Simulation summary

Crystal & Symmetry & Functional & Width of the photon-energy range with hyperbolic dispersion [eV] & Absorptive part ε_2 of the interband dielectric function averaged from 800 to 2500 nm \\
\hline
ZnGa15 & P-6m2 & r2SCAN & 0.00 & 68 \\
Y3ScAl4 & P4/mmm, no. 123 & r2SCAN & 0.00 & 24 \\